Compound, Space group, Method, Remark, ΔE_mix vs. I4/m Ga₂SbSe₄ and I4/m Ga₂SbTe₄ [meV/atom]
Ga₂SbSeTe₃, Cm, r2SCAN meta-GGA, doubtful: the cell and its end members may not have kept one structure, 1.972